SmZnSn (P63/mmc, no. 194) by r²SCAN -> ε″ (interband, 0.5 eV) 3.3, ε″ (interband, 0.75 eV) 11, ε″ (interband, 1 eV) 23, ε″ (interband, 1.25 eV) 27, ε″ (interband, 1.5 eV) 29, ε″ (interband, 2 eV) 22
Y2ZnSe4 (Fd-3m), at 600 K by r2SCAN+rVV10 -> frequency at which the normalised accumulated lattice thermal conductivity reaches 50% 32 cm⁻¹, frequency at which the normalised accumulated lattice thermal conductivity reaches 90% 92 cm⁻¹
(ClF2)(BF4) (P21/c, no. 14) by r2SCAN+rVV10 shifted to the HSE06 gap -> photon energy hν at the 1 per micron onset of direct absorption 5.72 eV, theoretical blueshift of the absorption onset from the bandgap 0.07 eV, photon energy hν at the 10 per micron onset of direct absorption 6.11 eV, coefficient of direct absorption for 589 nm light 0.00 per μm, ideal solar cell efficiency for a 0.5 μm thick absorber with direct absorption only 0.0 %
Sr6Sc2Al4O15 (C2, no. 5) by r²SCAN -> elastic stiffness C44 75.5 GPa, elastic stiffness C55 79.9 GPa, elastic stiffness C66 61.4 GPa, elastic stiffness C15 -3.3 GPa, elastic stiffness C25 3.2 GPa, elastic stiffness C35 -2.1 GPa